First-principles data

crystal & space group & theory & spin polarisation of current [%] \\
\hline
mercury vanadium oxide (HgV$_4$O$_{10}$) & C2/m & r2SCAN+U & 100 \\
potassium neptunium chloride (KNp$_2$Cl$_8$) & P$\bar{1}$ & r2SCAN+U & 100 \\
Sc$_3$SnCN & P$\bar{3}$m1 & DFT-r2SCAN & 0.0 \\
strontium lanthanum manganese oxide (SrLa$_2$Mn$_2$O$_7$) & I4/mmm & r2SCAN+U & 100 \\
RbAmSe4 & P4/nbm & r2SCAN+rVV10 & 15 \\
Ba$_2$CaCu$_2$MoO$_8$ & P4/mmm & r2SCAN+U & 4 \\
NaTcH$_2$Cl$_8$ & C2/m & r2SCAN+rVV10 & 100 \\
lithium uranium titanium selenide (Li$_2$UTi$_2$Se$_6$) & C2/m & DFT-r2SCAN & 100 \\
rubidium neptunium fluoride (Rb$_5$Np$_2$F$_{12}$) & P$\bar{1}$ & r2SCAN+U & 100 \\